r²SCAN+rVV10 run on orthorhombic HgSnSe (Cmme, No. 67) finished: net magnetic moment μ = 0.00 μB per atom
r²SCAN+rVV10 run on tetragonal CaCoP (P4/nmm, No. 129) finished: net magnetic moment μ = 0.17 μB per atom
r²SCAN run on orthorhombic La2Co2In (Cmmm, No. 65) finished: net magnetic moment μ = 0.00 μB per atom
r²SCAN run on Ca2Sn (I4/mmm) finished: net magnetic moment μ = 0.00 μB per atom
r²SCAN+U run on monoclinic Eu2VO4 (C2/m, No. 12) finished: net magnetic moment μ = 2.14 μB per atom
r²SCAN+U+rVV10 run on CoSnBr6 (C2/c) finished: net magnetic moment μ = 0.00 μB per atom
r²SCAN run on rhombohedral BaNiO3 (R-3m, No. 166) finished: net magnetic moment μ = 0.00 μB per atom
HSE06 run on monoclinic Mg3Be2N3F (P21/m, No. 11) finished: net magnetic moment μ = 0.00 μB per atom